With HSE06+BSE, we obtain for B-tantalum(V) oxide [C2/c] (-0.5% biaxial strain in the (001) plane) (remark: doubtful: the reference from which the result counts may be unsound) a binding energy of the first direct exciton of 0.526 eV.
Calculations on the cubic ZrO2 (110)/cubic Cs2SnCl6 (110) heterointerface, coincidence cell 2 with r2SCAN+rVV10 with HSE06 band edges yield a valence band offset ΔE_v (positive if lower in Cs2SnCl6) of 1.22 eV and a conduction band offset ΔE_c (positive if lower in Cs2SnCl6) of 2.29 eV.
With r2SCAN+rVV10, we obtain for Ag2BaTe2 [Pnma] an E_above_hull of 0.0 meV per atom, an E_coh of 3.63 eV/atom, a theoretical density of 6.81 g cm⁻³ and an energy of formation including the spin-orbit interaction of -0.910 eV/atom.
With HSE06+SOC, we obtain for free holes in Ag2CdSSiTe3 [Cm] a largest ratio of power factor to scattering time at 300 K of 9.3 ×10¹⁰ W/(m K² s), a largest ratio of power factor to scattering time at 600 K of 28 ×10¹⁰ W/(m K² s) and a largest ratio of power factor to scattering time at 900 K of 44 ×10¹⁰ W/(m K² s).
Calculations on Ba2CoO7Si2 [C2/c] with r2SCAN+U yield a Curie–Weiss temperature of -10 K.
Calculations on A15 Mo3Ga [Pm-3n] with HSE (remark: doubtful: the k-mesh, or the interpolation on it, may be too coarse) yield a near-Fermi-level density of states (DOS, window half-width ≈ 0.4 eV) of 0.370 states/eV per atom.
With r2SCAN+rVV10, we obtain for a Bi3In5(100) slab [I4/mcm] a work function of 4.2 eV.
Calculations on substitutional Hf on the Yb site (Hf(Yb)) in PdTlYb [P31m] (1 in 9) with r²SCAN (remark: doubtful: the average over energy may be far from the value at the Fermi level itself, and can even change the other way) yield a near-Fermi-level density of states (DOS, window half-width ≈ 0.4 eV) of 3.461 states/eV per atom.
With r²SCAN, we obtain for IrNi14Pt [Amm2] a N(E_F) of 1.05 per eV per atom.
Calculations on a Ga5HfN7Zn(170) slab [C222] with r²SCAN (remark: may be polar) yield a surface energy per unit area of 2.0 J/m^2.
With r²SCAN, we obtain for Au8Cu2Ga [C2/m] an average volume per atom of 16 Å3/atom.
Calculations on interstitial H in brannerite-type ZnV2O6 [C2/m] with r2SCAN with HSE06 band edges yield a N_unpaired (q = +1) of 0.00 and a N_unpaired (q = 0) of 1.
With r²SCAN, we obtain for an AsInPd5(100) slab [P4/mmm] (Pd3As termination above Pd2In and, on the other side, Pd2In termination above Pd3As) a mean specific surface energy of 1.38 J/m^2 and an average isotropic surface stress (positive = tensile) of 1.2 N/m.
With r²SCAN, we obtain for ZrTiO4 [P21/c] a C44 of 141 GPa, a C55 of 112 GPa, a C66 of 180 GPa, a C15 of 54.5 GPa, a C25 of -8.8 GPa and a C35 of 53.5 GPa.
Calculations on GeCl2 [C2/c] with r2SCAN+rVV10 yield a conduction-band density-of-states effective mass of 0.66 m0, a CB effective density of states at 300 K of 1.4e+19 cm^-3, an energy difference between the first and second conduction bands of 0.77 eV, a hole effective mass of 0.93 m0, a hole DOS effective mass of 1.2 m0 and a 300 K effective density of valence-band states N_V of 3.1e+19 cm^-3.
With r²SCAN, we obtain for AlInMoO6 [P4_2nm] a C11 of 282 GPa, a C12 of 185 GPa, a C13 of 138 GPa, a C33 of 422 GPa, a C44 of 84.8 GPa and a C66 of 188 GPa.